Within r²SCAN, Cl1 O4 Sb3 (space group P2/c) (at 300 K) is found to have a median speed (heat carriers along the best direction) of 1.6 km/s and a median lifetime (heat carriers along the best direction) of 2.3 ps.

B1 Co1 (space group Pnma) (at 300 K) was studied in r²SCAN, where its median speed (heat carriers along the best direction) equals 3.2 km/s and its median lifetime (heat carriers along the best direction) equals 12 ps.